DFT results

compound	space group	system	theory	remark	electron effective mass [electron masses]
In3BP4	P-43m	-	LDA	-	0.28
calomel (HgCl)	-	+2% equibiaxial strain in (100)	r²SCAN+D3(BJ)	-	0.76
InB₃N₄	P4̄3m, No. 215	+0.75% equibiaxial strain in (001)	PBEsol	-	0.98
HfSiC2	R3m	-2.4% biaxial strain in the (0001) plane	PBE	doubtful	0.61